First-principles data

grossular garnet Al₂Ca₃Si₃O₁₂, P on the Si site, defect formation energy minimized over growth conditions by r2SCAN with HSE06 band edges → defect formation energy of the +1 charge state for E_F at the valence band edge -3.43 eV, defect formation energy of the -1 charge state for E_F at the valence band edge 8.74 eV
MgAg2Ga [P4/mmm] by r2SCAN meta-GGA → average QTAIM charge of Mg 1.58 e, average QTAIM charge of Ag -0.80 e, average QTAIM charge of Ga 0.02 e
cubic CoMg₆O₈ [Fm-3m] by HSE06 hybrid DFT → ε_∞ 3.50, refractive index 1.87, n_max − n_min 0.000, reflectance in the transparent region below the gap 0.092, optical polarizability 15.7 Å³ per formula unit
Ga2GeO5 [Pnnm] by r2SCAN meta-GGA → E_hull 14 meV per atom, cohesive energy 4.94 eV/atom, mass density 4.94 g/cm^3 [expt.: density 4.98 g/cm³]